{"formula": "triclinic InPSSe3", "sg": "P1", "xc": "PBEsol", "mean atomic volume [Å3/atom]": 26}
{"formula": "orthorhombic vanadium germanide (VGe)", "sg": "Pnma", "case": "ISPIN = 1", "xc": "r²SCAN", "mean atomic volume [Å3/atom]": 14}
{"formula": "monoclinic YNa2IO6", "sg": "P2_1/c", "xc": "r²SCAN", "mean atomic volume [Å3/atom]": 13}
{"formula": "tetragonal SnPb4STe4", "sg": "I4mm", "xc": "PET-OMat-S (machine-learned potential)", "mean atomic volume [Å3/atom]": 34}